Computed values

[r²SCAN] Sr2HfO4 (P21/c, #14): ion-clamped dielectric constant (r²SCAN) = 3.76
[r²SCAN] ZrCuSiAs-type LaZnAsO (P4/nmm, #129): ion-clamped dielectric constant (r²SCAN) = 8.85
[r²SCAN] NaLaTa2O7 (I-4m2, #119): ion-clamped dielectric constant (r²SCAN) = 3.76
[r²SCAN] LiMgH3 (R3c): ion-clamped dielectric constant (r²SCAN) = 3.61
[r²SCAN] fluorite-type SrCl2: ion-clamped dielectric constant (r²SCAN) = 2.79 [experimental value: electronic permittivity 2.7 (fluorite, 80 K)]
[r²SCAN] BaZn3V2O8(OH)2 (R-3m, #166): ion-clamped dielectric constant (r²SCAN) = 3.79
[r²SCAN] Ba2NBr (R-3m): ion-clamped dielectric constant (r²SCAN) = 4.98
[r²SCAN] monoclinic K2TeBr6: ion-clamped dielectric constant (r²SCAN) = 3.91
[r²SCAN] NaLiGa2Te4 (C2, #5): ion-clamped dielectric constant (r²SCAN) = 6.33
[r²SCAN] Sr2MgO2Cl2 (I4/mmm, #139): ion-clamped dielectric constant (r²SCAN) = 3.27
[r²SCAN] CuZn2GaS4 (I-42m): ion-clamped dielectric constant (r²SCAN) = 6.29
[r²SCAN] NbTe2Br2 (C2/m, #12): ion-clamped dielectric constant (r²SCAN) = 8.73
[r²SCAN] MgSnSe2 (R-3m, #166): ion-clamped dielectric constant (r²SCAN) = 10.76